DFT results

With r2SCAN, we obtain for ordered Hf0.25Zr0.75Sb [P3m1] a free-carrier plasma energy without interband screening of 2.52 eV, a minimum principal-axis bare plasma energy ħω_p,min of 2.05 eV, a lowest plasmon energy of 16.80 eV, a solar energy absorption of an opaque layer of 48 %, a luminous transmittance of a 10 nm thick film of 34 % and a hyperbolic bandwidth of 0.00 eV.